Crystal, Functional, Cell volume (Z = 1) [Å³], Volume per atom [Å³]
antiperovskite Mn3HgN, r2SCAN, 68.90, 13.78